We ran perturbation theory (r2SCAN) on In$_{2}$Ga$_{4}$O$_{9}$ (#12) (temperature: 900, bands: hse06, carriers: electrons, doping: 19) and found that its high-frequency dielectric constant ε$_{∞}$ used in the AMSET calculation is 3.9.

We ran perturbation theory (r2SCAN) on Ba$_{4}$PtP$_{2}$ (#122) (temperature: 600, bands: hse06, carriers: electrons, doping: 19) and found that its high-frequency dielectric constant ε$_{∞}$ used in the AMSET calculation is 10.5.

We ran perturbation theory (r2SCAN) on Sr$_{3}$As$_{4}$ (#43) and found that its high-frequency dielectric constant ε$_{∞}$ used in the AMSET calculation is 9.6.

When stannite Cu$_{2}$CdSiTe$_{4}$ (#121) (temperature: 300, bands: hse06, carriers: holes, doping: 19) is calculated with perturbation theory (r2SCAN), the high-frequency dielectric constant ε$_{∞}$ used in the AMSET calculation is 10.8.